{"formula": "HfRu2B2", "sg": "I4/mmm", "xc": "r2SCAN+rVV10", "conventional cell volume (10 atoms) [Å³]": 119.4, "volume per atom [Å³]": 11.94}
{"formula": "InBNSb", "sg": "R3m", "xc": "vdW-DF-cx", "conventional cell volume (hexagonal axes) [Å³]": 210.5, "number of formula units Z": 3}
{"formula": "CdHg2SSeTe", "sg": "Imm2", "xc": "PET-OMat-S (machine-learned potential)", "conventional cell volume (12 atoms) [Å³]": 373.4}
{"formula": "Na2Ag2SeTe", "sg": "P4mm", "xc": "LDA", "conventional cell volume [Å³]": 131.8, "number of formula units Z": 1}
{"formula": "Cu2MnSnTe4", "sg": "I-42m", "xc": "r2SCAN", "conventional cell volume (16 atoms) [Å³]": 470.1, "volume per atom [Å³]": 29.38}
{"formula": "PdU2S4", "sg": "Fdd2", "xc": "r2SCAN", "conventional cell volume (56 atoms) [Å³]": 1207}
{"formula": "ThOsTe3", "sg": "Cmcm", "xc": "r2SCAN", "conventional cell volume [Å³]": 516.2, "number of atoms in the cell": 20}
{"formula": "Ca3FeRuO8", "sg": "R3m", "xc": "PBEsol", "conventional cell volume (hexagonal axes) [Å³]": 496.8, "number of formula units Z": 3}